Simulation summary

DFT (LDA) run on B2 RhMg finished: unit cell volume (2 atoms) = 28.49 Å³
SCAN+rVV10 run on TaCs₂F₄ (space group No. 69) finished: unit cell volume (Z = 4) = 543.5 Å³
HSE06+D3(BJ) run on TiZr₃P₂S₄ (space group No. 6) finished: unit cell volume = 188.5 Å³, number of formula units Z = 1
r²SCAN+rVV10 run on CaSiH6 (space group R-3m) finished: unit cell volume (hexagonal axes, Z = 3) = 204.0 Å³